Calculated properties

With PET-OMat-S (machine-learned potential), we obtain for cubic K2GeBr6 (space group Fm-3m) a volume of the conventional unit cell (36 atoms) of 1204 Å³. Calculations on ZrPdAg (space group P63/mmc) with r2SCAN yield a volume of the conventional unit cell (Z = 2) of 108.5 Å³ and a volume per atom of 18.08 Å³.